When YRu2GeAs in I4mm is calculated with MACE-MPA-0 (machine-learned potential), the volume per atom is 18 Å³ per atom.
When the (01-12) surface of Ni2Al in P-3m1 (no spin) is calculated with r2SCAN, the surface energy per unit area is 2.0 J m-2.
When Sr2PN in Cm is calculated with HSE06, the formation energy from the elements is -0.6 eV atom⁻¹.
When IrO₂(110) on top of InGaSb₂(001) [zincblende (100)] is calculated with r2SCAN+rVV10, the shortest interatomic distance across the interface is 1.88 Å and the interface dipole potential is 1.44 eV.
When zirconium nickel tin half-Heusler is calculated with r2SCAN0, the computed band gap Eg is 1.3 eV. In the lab, it shows a band gap of 0.66 eV (half-Heusler, single crystal, ARPES).
When GaZn₆Ag₅ in Immm is calculated with r2SCAN, the first-neighbor distance r(Zn–Ga) is 2.72 Å and the first-neighbor distance r(Ag–Zn) is 2.74 Å.
When KBaCu2Sb2 in P21/c is calculated with r2SCAN+rVV10, the volume per atom is 29 Å³ per atom.
When negative charge carriers (e⁻) in lead zirconate in P2₁/c is calculated with HSE06 + spin-orbit coupling, the Seebeck coefficient at 300 K and a carrier concentration of 1e+18 cm⁻³ is -618 uV/K, the Seebeck coefficient at 300 K and a carrier concentration of 1e+19 cm⁻³ is -420 uV/K, the Seebeck coefficient at 300 K and a carrier concentration of 1e+20 cm⁻³ is -230 uV/K and the Seebeck coefficient at 300 K and a carrier concentration of 1e+21 cm⁻³ is -74 uV/K.
When CuSc₂Si₂ in C2/m is calculated with r2SCAN, the computed band gap Eg is 0.0 eV.
When the I_O defect in glassy Ta₂O₅ is calculated with HSE06 (remark: this method failed its lab check; a learned potential made the glass), the site-to-site standard deviation of the ε(+1/0) transition level relative to the valence band maximum is 0.10 eV and the site-to-site standard deviation of the ε(0/-1) transition level relative to the valence band maximum is 0.10 eV.
We ran PBEsol on the Yᵢ× defect in ordered YTa₀.₅Nb₀.₅Si in P4̄m2 (24-atom cell, chemical potentials of the pure elements) and found that its formation enthalpy is 3.6 eV.
When Mo₃Sb₅Te₂ in I4/mmm is calculated with r2SCAN+rVV10, the formation energy from the elements is -0.2 eV atom⁻¹.
When Ba₃SeS₂ in P3̄m1 is calculated with r2SCAN+rVV10, the average Bader volume of Ba is 28.0 Å³, the average Bader volume of Se is 42.4 Å³ and the average Bader volume of S is 38.0 Å³.
We ran r2SCAN on SrCu2GeS4 in Pmn21 and found that its VBM-referenced center of mass of the occupied S 3p partial DOS is -3.69 eV.
When the Si_P defect in BeK₄P₂ in R3̄m is calculated with DD-RSH-CAM, the donor level (+/0) above Ev is 0.93 eV, the donor level (+/0) below Ec is 1.74 eV, the acceptor level (0/-) above Ev is 2.02 eV and the acceptor level (0/-) below Ec is 0.64 eV.
When CoNb in Pm3̄m is calculated with r2SCAN, the density ρ is 8.62 g/cm3, the cohesive energy Ec is 5.71 eV atom⁻¹ and the density of states at the Fermi level is 0.368 per eV per atom.
We ran HSE06 + spin-orbit coupling on free holes in NbCu₃Se₂S₂ in Cmm2 and found that its maximum power factor divided by relaxation time at 300 K is 13 ×10¹⁰ W/(m K² s), its maximum power factor divided by relaxation time at 600 K is 36 ×10¹⁰ W/(m K² s) and its maximum power factor divided by relaxation time at 900 K is 53 ×10¹⁰ W/(m K² s).
We ran r2SCAN on Pd₁₄MnNb in P4/mmm and found that its g(EF) is 0.85 per eV per atom.
We ran r2SCAN on ZrScSe₃ in C2/m and found that its orbital-resolved DOS at EF for Sc 3d (eV⁻¹ per Sc atom) is 0.51, its orbital-resolved DOS at EF for Zr 4d (eV⁻¹ per Zr atom) is 1.05 and its orbital-resolved DOS at EF for Se 4p (eV⁻¹ per Se atom) is 0.089.
When Fe₄ZrSi₂ in Pnnm is calculated with r2SCAN+DMFT at 600 K with a fixed double counting, paramagnetic, the paramagnetic DMFT band gap is 0.0 eV, the largest instantaneous local magnetic moment along one axis from DMFT is 2.01 μB and the max. long-lived local moment mz (DMFT, PM phase) is 1.08 μB.
When NiGd₃Si₂ in Pnma is calculated with r2SCAN, the g(EF) is 0.45 per eV per atom.
When ordered Hf₀.₈₇₅Ti₀.₁₂₅O₂ in P1̄ is calculated with HSE06, the computed band gap Eg is 4.6 eV.
We ran r2SCAN+rVV10 on C₁₂H₁₄CoLiN₁₀O₂ in C2/c and found that its distance to the convex hull is 202 meV atom⁻¹, its cohesive energy Ec is 4.81 eV atom⁻¹ and its density ρ is 1.46 g/cm3.
When Ru₃WC₄ in R3m is calculated with SevenNet-l3i5 (machine-learned potential), the lowest ω_opt(Γ) (< 0 if imaginary) is -55.51 cm^-1.